Calculated properties

Within r²SCAN+rVV10, Pb2Bi2Te5 (P-3m1, #164) is found to have a conventional cell volume (Z = 1) of 317.2 Å³.

zircon-type holmium orthoarsenate was studied in r²SCAN, where its conventional cell volume (Z = 4) equals 309.4 Å³.

Nb12MoW3 (I4/mmm) was studied in PBEsol, where its conventional cell volume (32 atoms) equals 540.5 Å³.

Sr2TeBr2 (C2/m, #12) was studied in rVV10, where its conventional cell volume equals 369.5 Å³ and its number of formula units Z equals 2.

PdSn2 (Fm-3m, #225) was studied in HSEsol, where its conventional cell volume (Z = 4) equals 262.4 Å³.

MgZnGaAl3O8 (R3m) was studied in PET-OMat-S (machine-learned potential), where its conventional cell volume (hexagonal axes, 42 atoms) equals 420.8 Å³.

Within PBEsol, ordered Mg0.5Zn0.25Cd0.25Te (Pm, #6) is found to have a conventional cell volume of 257.1 Å³ and a number of atoms in the cell of 8.

SrPbV2O8 (P-3, #147) was studied in PET-MAD-S 1.6+D3(BJ) (machine-learned potential), where its conventional cell volume (12 atoms) equals 180.7 Å³ and its volume per atom equals 15.06 Å³.

Within LDA, KHgF3 (Pm-3m, #221) is found to have a conventional cell volume of 88.32 Å³ and a number of atoms in the cell of 5.

Zr2Ti2Ge3 (C2/m, #12) was studied in PBEsol, where its conventional cell volume equals 273.0 Å³ and its number of atoms in the cell equals 14.

Within PBEsol, TaNb3As2P2 (Pmm2) is found to have a conventional cell volume of 130.6 Å³ and a number of formula units Z of 1.

bcc iron (Im-3m, #229) was studied in revPBE, where its conventional cell volume equals 23.38 Å³, its number of atoms in the cell equals 2 and its volume per atom equals 11.69 Å³.

Within rVV10, CoPtSe4 (C2/m) is found to have a conventional cell volume of 968.6 Å³ and a number of atoms in the cell of 48.

Within r²SCAN+rVV10, rhombohedral lanthanum orthoferrite is found to have a conventional cell volume (hexagonal axes, 30 atoms) of 362.4 Å³ and a volume per atom of 12.08 Å³.

Within r²SCAN+rVV10, S (P212121) is found to have a conventional cell volume of 392.3 Å³, a number of atoms in the cell of 16 and a volume per atom of 24.52 Å³.

Ba2V4Te3O18 (C2/c) was studied in r²SCAN, where its conventional cell volume equals 1652 Å³ and its number of formula units Z equals 4.

La2ZnSnBi3 (P-4m2, #115) was studied in PBEsol, where its conventional cell volume (7 atoms) equals 202.9 Å³ and its volume per atom equals 28.98 Å³.

Within r²SCAN, YFe6Ga6 (Immm, #71) is found to have a conventional cell volume of 369.7 Å³ and a number of formula units Z of 2.

Within PET-OMAD-S (machine-learned potential), HgY (Pm-3m) is found to have a conventional cell volume (Z = 1) of 49.18 Å³ and a volume per atom of 24.59 Å³.

MoTeBr (F-43m, #216) was studied in vdW-DF, where its conventional cell volume (Z = 16) equals 1323 Å³.

IrTeF7 (P21, #4) was studied in r²SCAN+rVV10, where its conventional cell volume (36 atoms) equals 497.2 Å³.

Within r²SCAN+rVV10, CaAlVO5 (C2/c, #15) is found to have a conventional cell volume of 365.8 Å³ and a number of atoms in the cell of 32.

Within PET-OMAD-S (machine-learned potential), ordered Zr0.5Ti0.5PdSi2 (Pm, #6) is found to have a conventional cell volume of 123.0 Å³ and a number of atoms in the cell of 8.

Within PBEsol, MgZrRhIn (F-43m, #216) is found to have a conventional cell volume of 281.3 Å³ and a number of atoms in the cell of 16.